compound	space group	functional	entropy at 298.15 K [J/(mol K)]
InKTe2	I4/mcm, No. 140	PET-OMAD-S (machine-learned potential)	190.76